Q: What does r²SCAN+rVV10 give for tetragonal Sr7Sb3N2 (space group I4/mmm)?
A: The ΔE_f is -1.15 eV/atom.

Q: What does DFT (r2SCAN) give for monoclinic Hf3Zr2NbN6 (space group C2/m)?
A: The compression modulus is 276 GPa.